Calculations on AlGaSSe [Pm, No. 6] with rVV10 yield an electron effective mass of 0.19 m_e.
Calculations on Zr59Ta34Ni7 glass with DFT-r2SCAN (remark: a learned potential made the glass; not converged) yield a thermopower at 300 K of 2.7 μV/K.
With r²SCAN + spin-orbit coupling, we obtain for holes in InPO4·H2O [P-1, No. 2] (remark: The holes are so heavy that they may hop rather than move in bands, which the calculation assumes) a highest power factor over relaxation time (300 K) of 10 ×10¹⁰ W/(m K² s), a highest power factor over relaxation time (600 K) of 11 ×10¹⁰ W/(m K² s) and a highest power factor over relaxation time (900 K) of 11 ×10¹⁰ W/(m K² s).
Calculations on La4Bi2AsTe [P2/m] with DFT-HSE06 yield a theoretical band gap of 0.00 eV.
Calculations on Ba5SrIn3 [P63/mcm] with DFT-r2SCAN yield an interband ε2 (0.5 eV) of 32, an interband ε2 (0.75 eV) of 20, an interband ε2 (1 eV) of 15, an interband ε2 (1.25 eV) of 21, an interband ε2 (1.5 eV) of 20 and an interband ε2 (2 eV) of 11.
With r²SCAN+rVV10, we obtain for Bi5S7(201) surface [C2/m, No. 12] a surface energy of 0.29 J/m2.
With DFT-HSE06, we obtain for Cr3LaO12Ti4 [Im-3, No. 204] a theoretical band gap of 0.00 eV.
With DFT-r2SCAN, we obtain for Al2Ni3 [P63/mmc, No. 194] an absorption of a small sphere in water (400 to 700 nm) of 20 μm²/μm³ and an absorption of a small sphere in water (700 to 1350 nm) of 3.9 μm²/μm³.
With r²SCAN+rVV10, we obtain for amorphous 54.4ZnO·18.3In2O3·27.2ZrO2 (remark: a learned potential made the glass) a mean Born charge (In) of 3.29 e, a mean Born charge (O) of -2.28 e, a mean Born charge (Zn) of 2.15 e and a mean Born charge (Zr) of 5.04 e.
Calculations on BaAl4Sb2O12 [I4/m] with DFT-r2SCAN yield a specific heat at 300 K of 0.484 J/(g K).
With DFT-r2SCAN, we obtain for Ca3PdZn8 [R-3m, No. 166] a permittivity at 633 nm (ε1) of -17 and a permittivity at 633 nm (ε2) of 18.
With DD-RSH-CAM, we obtain for Mg replacing In (Mg_In) in hexagonal GaInO3 a zero phonon line (electron capture at charge 0) of 2.60 eV, a relaxation energy (electron capture at charge 0) of 1.28 eV, a mean phonon energy (electron capture at charge 0) of 56 meV, a lower bound on the Huang Rhys factor (electron capture at charge 0) of 22.7, a classical barrier to nonradiative capture (electron capture at charge 0) of 0.34 eV and an emission peak if radiative (electron capture at charge 0) of 1.32 eV.